First-principles data

When MgV<sub>2</sub>O<sub>4</sub> (space group I4<sub>1</sub>/a) is calculated with PBEsol+U, the high-frequency relative permittivity is 5.29, the ionic part of the relative permittivity is 6.95, the RI is 2.30, the optical anisotropy Δn is 0.133, the below-gap reflectance is 0.155 and the high-frequency polarizability α<sub>∞</sub> is 10.5 Å³ per formula unit.
We ran r2SCAN on YScPt<sub>6</sub> (space group P4/mmm) and found that its density of states at the Fermi level is 0.73 per eV per atom.
When MgHgS<sub>2</sub> (space group P3m1) is calculated with r2SCAN, the Fröhlich polaron constant α of conduction electrons is 0.760, the e⁻ polaron binding energy is 23 meV, the conduction-band polaron mass is 0.17 m₀, the hole Fröhlich coupling constant is 1.80, the polaronic binding energy of a hole is 56 meV and the hole polaron effective mass is 1.5 m₀.
We ran r2SCAN with HSE06 band edges on Be on B's site in Sr6ScAl(BO3)6 (space group R-3) and found that its zero-phonon line (ZPL) for electron capture at q = 0 is 5.54 eV, its Franck–Condon shift for electron capture at charge 0 is 1.02 eV, its average phonon energy ⟨ħω⟩ for electron trapping at a defect of charge 0 is 67 meV, its lower-bound estimate of the Huang–Rhys parameter S for electron trapping in charge state 0 is 15.2, its classical CC-diagram barrier to nonradiative electron trapping by a defect of charge 0 is 5.02 eV and its peak emission energy E<sub>em</sub> for electron capture at charge 0 (if radiative) is 4.52 eV.
When Y<sub>4</sub>Co<sub>4</sub>Ga (space group C2/m) is calculated with r2SCAN, the modulus of elasticity in shear is 27.9 GPa, the Young's modulus is 75.0 GPa, the Poisson ratio (ν) is 0.34, the calculated density is 6.21 g cm⁻³, the bulk modulus of elasticity is 77.9 GPa and the universal anisotropy index A^U is 0.36.
We ran r2SCAN on Hf<sub>2</sub>Ta<sub>2</sub>Al<sub>3</sub> (space group P6/mmm) and found that its calculated density is 10.70 g cm⁻³, its formation energy with respect to competing phases is -11 meV atom⁻¹, its E<sub>coh</sub> is 6.04 eV/atom and its DOS at the Fermi level is 0.47 per eV per atom.
We ran r2SCAN on ErIrSi (space group Pnma) and found that its elastic stiffness C11 is 270 GPa, its elastic stiffness C12 is 83.7 GPa, its elastic stiffness C13 is 126 GPa, its elastic stiffness C22 is 277 GPa, its elastic stiffness C23 is 134 GPa and its elastic stiffness C33 is 223 GPa.
When La<sub>3</sub>TaO<sub>7</sub> (110) deposited on RbPrSe<sub>2</sub> (0001) is calculated with r2SCAN+rVV10, the interfacial work of separation is 1.20 J m-2, the minimum interfacial distance is 2.56 angstrom and the interface dipole Δ is 1.50 eV.
We ran r2SCAN+rVV10 on a zirconium carbide (100) contact to 1L-SnS (remark: the sheet didn't stay whole) and found that its unrelaxed work of separation W<sub>sep</sub> is 0.842 J m-2, its height of the monolayer above the substrate surface is 2.88 angstrom, its contact work function is 4.03 eV and its vacuum level (VL) shift due to the added sheet is 0.318 eV.
When SrSi2-type barium disilicide (absolute temperature 300 K) is calculated with r2SCAN, the frequency at which the normalised accumulated lattice thermal conductivity for 100 nm crystallites reaches 50% is 56 cm^-1 and the frequency at which the normalised accumulated lattice thermal conductivity for 100 nm crystallites reaches 90% is 196 cm^-1.
When TaNiP<sub>2</sub> (space group Pnma) is calculated with r2SCAN, the B<sub>0</sub> is 194 GPa.
We ran SevenNet-l3i5+D3(BJ) (machine-learned potential) on Mg<sub>4</sub>SnSiO<sub>8</sub> (space group P3m1) and found that its softest optical mode frequency at q = 0 (negative if unstable) is 84.93 cm^-1.
We ran HSE06 on orthorhombic tridymite (silicon dioxide) (space group C222<sub>1</sub>) (+2% strain along the [100] axis, no transverse cell relaxation) and found that its m<sub>e</sub>* is 0.55 m₀. In experiments on SiO2 (amorphous), the electron mass is 0.5 m_e (film, tunnelling effective mass, thermally grown thin oxide, Fowler-Nordheim tunnelling).
We ran HSE06 on the (010) surface of Sr3In2As4 (space group C2/m) (8.7 Å film) and found that its conduction band minimum below the vacuum level is 2.93 eV.
When Zr on W's site in Fr2ZrW3O12 (space group C2) (site 4c at 0.25 0.73 0.98) is calculated with r2SCAN with HSE06 band edges, the number of unpaired spins in charge state +1 is 1, the number of unpaired spins in charge state 0 is 0.00 and the number of unpaired spins in charge state -2 is 0.00.
We ran r2SCAN + SOC on Rb<sub>2</sub>YbI<sub>4</sub> (space group I4/mmm) and found that its VB spin splitting is 0.00 meV, its valence-band linear Rashba/Dresselhaus spin-splitting coefficient is 0.00 eV Å, its magnitude of the conduction-band spin splitting is 0.00 meV and its spin-splitting coefficient α for conduction electrons is 0.00 eV Å.
When La<sub>6</sub>Sb<sub>3</sub>P<sub>2</sub>Se (space group C2/m) is calculated with r2SCAN+rVV10, the unscreened Drude plasma energy is 2.69 eV, the unscreened plasma energy (minimum over polarisation directions) is 2.54 eV, the lowest plasmon energy is 0.75 eV, the above-plasmon transparency window width is 0.23 eV, the solar absorptance α<sub>s</sub> (opaque) is 66 % and the visible transmittance T<sub>vis</sub> at a film thickness of 10 nm is 47 %.
We ran HSE06 on a random alloy of Y0.2Sc1.8Si2O7 (space group C2/m) (remark: The cell didn't keep the structure that is given, since the atoms of one kind of site moved 0.09 Å together, so its values are those of a distorted form) and found that its calculated fundamental gap including spin–orbit effects is 6.39 eV and its calculated minimum direct band gap is 6.60 eV.
We ran r2SCAN+rVV10 on PdTe<sub>2</sub>Se<sub>2</sub> (space group C2/m) and found that its calculated band gap E<sub>g</sub> is 0.00 eV.
When Pd<sub>3</sub>CuSn<sub>2</sub>Sb<sub>6</sub> (space group R-3) is calculated with PBEsol, the electronic DOS in a window of about ±0.4 eV centered on the Fermi energy is 0.478 states/eV per atom.
We ran HSE06 on C<sub>16</sub>H<sub>15</sub>NOS (space group P1) and found that its calculated band gap E<sub>g</sub> is 2.86 eV.
We ran r2SCAN on Pb<sub>2</sub>Cd<sub>2</sub>S<sub>3</sub>Te (space group R3m) and found that its volume is 31.8 Å³/atom.
When a film of ErAu<sub>2</sub> on 6H-SiC (0001) is calculated with r2SCAN with HSE06 band edges (remark: this method failed its lab check; 4f levels left out), the n-SBH is 1.12 eV and the p-SBH is 1.79 eV.
When SrB<sub>2</sub>Cl<sub>8</sub> (space group C2/c) is calculated with r2SCAN+rVV10, the enthalpy of formation is -1.62 eV/atom.
When Ti<sub>2</sub>Ni (space group I4/mcm) is calculated with r2SCAN, the interband imaginary permittivity ε″ at 0.5 eV is 71, the interband imaginary permittivity ε″ at 0.75 eV is 69, the interband imaginary permittivity ε″ at 1 eV is 55, the interband imaginary permittivity ε″ at 1.25 eV is 37, the interband imaginary permittivity ε″ at 1.5 eV is 30 and the interband imaginary permittivity ε″ at 2 eV is 21.
When Li<sub>4</sub>Y<sub>3</sub>InS<sub>8</sub> (space group R-3m) is calculated with r2SCAN shifted to the HSE06 gap, the ordinary refractive index at 589 nm is 2.58 and the n (E ∥ c, λ = 589 nm) is 2.47.
We ran r2SCAN on RbGaH<sub>2</sub>AsO<sub>4</sub>F<sub>3</sub> (space group C2/c) and found that its highest longitudinal-optic (LO) polar mode frequency is 3281 cm^-1.
We ran r2SCAN on ScOF (space group P21/c) and found that its Sc root mean square displacement (1D RMSD) at 0 K is 0.042 angstrom, its O root mean square displacement (1D RMSD) at 0 K is 0.057 angstrom and its F root mean square displacement (1D RMSD) at 0 K is 0.062 angstrom.
When LaAg3P2S8 (space group C2/c) is calculated with r2SCAN, the convex hull distance ΔE<sub>hull</sub> is 12 meV atom⁻¹, the E<sub>coh</sub> is 3.78 eV/atom and the calculated density is 4.00 g cm⁻³.
We ran r2SCAN on Sr3ZnAl4 (space group Pmmn) and found that its main component V<sub>zz</sub> of the EFG tensor at Zn is 5.24 ×10²¹ V/m², its EFG asymmetry (Zn) is 0.78, its magnitude of C<sub>Q</sub>(Zn) is 15.5 MHz and its maximum zinc nuclear quadrupole resonance (NQR) frequency is 4.24 MHz.
We ran r2SCAN+rVV10 on Rh<sub>2</sub>SeSBr<sub>2</sub> (space group Cm) and found that its Bader partial charge averaged over Rh sites is 0.51 e, its Bader partial charge averaged over Se sites is -0.02 e, its Bader partial charge averaged over S sites is -0.28 e and its Bader partial charge averaged over Br sites is -0.36 e.
We ran PBEsol+DMFT on NiTaF<sub>6</sub> (space group I4/mmm) and found that its largest persistent d-electron local moment in the paramagnet is 1.963 Bohr magnetons and its largest instantaneous d-shell moment m<sub>inst</sub> is 1.976 Bohr magnetons.